DFT results

formula  symmetry  system  theory  remark  result
Mg6Se5S  C2/m  S vacancy  r2SCAN with HSE06 band edges  further charges may be stable  transition level above valence band (+2/+1) 2.10 eV; transition level below conduction band (+2/+1) 0.67 eV; transition level above valence band (+1/0) 2.28 eV; transition level below conduction band (+1/0) 0.50 eV
WO2Cl2  Pmc21  N on O's site, site 2a at 0 0.49 0.48  DD-RSH-CAM  further charges may be stable  transition level above valence band (+3/+2) 1.70 eV; transition level below conduction band (+3/+2) 2.94 eV; transition level above valence band (+2/-1) 2.46 eV; transition level below conduction band (+2/-1) 2.18 eV
monoclinic Cd3Se2S  Cc  vanadium-for-Cd substitution, 4a site at (0, 0.08, 0)  r2SCAN+rVV10 with HSE06 band edges  -  transition level above valence band (+1/0) 1.49 eV; transition level below conduction band (+1/0) 0.20 eV
GaAl3Sb4  P-43m  O on Sb's site  r2SCAN+rVV10 with HSE06 band edges  further charges may be stable  transition level above valence band (+1/-1) 0.60 eV; transition level below conduction band (+1/-1) 0.53 eV
cubic ordered In0.75Al0.25As  P-43m  Mg-for-Al substitution (Mg_Al)  DD-RSH-CAM  -  transition level above valence band (0/-1) 0.04 eV; transition level below conduction band (0/-1) 1.10 eV
tetragonal LaOF  P4/nmm  interstitial O  r2SCAN with HSE06 band edges  further charges may be stable  transition level above valence band (+2/0) 0.97 eV; transition level below conduction band (+2/0) 5.39 eV
wurtz-kesterite ZnAg2SiS4  -  Ag antisite on the Zn site (Ag_Zn)  r2SCAN with HSE06 band edges  further charges may be stable  transition level above valence band (0/-1) 0.72 eV; transition level below conduction band (0/-1) 2.23 eV
tetragonal Sn2CdMgAs4  I-4  Sb-for-Sn substitution (Sb_Sn), 2d position, fractional coordinates 0, 0.5, 0.75  r2SCAN+rVV10 with HSE06 band edges  -  transition level above valence band (+1/0) 0.83 eV; transition level below conduction band (+1/0) 0.01 eV
trigonal AlInAg2O4  P-3m1  Mg-for-Al substitution (Mg_Al)  r2SCAN with HSE06 band edges  further charges may be stable  transition level above valence band (0/-1) 0.46 eV; transition level below conduction band (0/-1) 1.58 eV
tetragonal SnHgCu2S4  I-42m  missing Sn atom (v_Sn)  r2SCAN with HSE06 band edges  -  transition level above valence band (+2/+1) 0.29 eV; transition level below conduction band (+2/+1) 0.40 eV
monoclinic BaMoO6Se  P2_1/c  vanadium-for-Mo substitution  DD-RSH-CAM  -  transition level above valence band (+3/+1) 2.32 eV; transition level below conduction band (+3/+1) 3.49 eV; transition level above valence band (+1/-1) 3.06 eV; transition level below conduction band (+1/-1) 2.76 eV
orthorhombic barium trisulfide (BaS3)  P2_12_12  missing S atom (v_S), 4c site (0.19, 0.21, 0.59)  r2SCAN+rVV10 with HSE06 band edges  The perfect crystal gains by a distortion that a defect or a carrier set off in another calculation, so it is probably unstable at 0 K, and these numbers are for the undistorted form  transition level above valence band (0/-2) 1.52 eV; transition level below conduction band (0/-2) 0.46 eV